r2SCAN meta-GGA gives sodium azide (I4/mcm) a low-frequency dielectric constant of 7.1. As measured, NaN3 (R-3m) has a static permittivity of 6.4.